Crystal & Space group & Method & Slope of ω(P) for the highest-energy phonon [cm-1/GPa] & Gruneisen parameter of the highest phonon mode & Smallest Gruneisen parameter of phonon modes at 50 cm-1 and above & Volumetric elastic modulus [GPa] \\
\hline
Al$_{4}$Co$_{3}$Fe & P4/mmm & DFT (r2SCAN) & 3.9 & 1.56 & 1.42 & 161 \\
Ga$_{2}$Yb & P6$_{3}$/mmc & DFT (r2SCAN) & 4.3 & 1.26 & 0.8 & 62 \\
Fe$_{15}$Ni & Pm-3m & DFT (r2SCAN) & 3.4 & 2.18 & 1.2 & 199 \\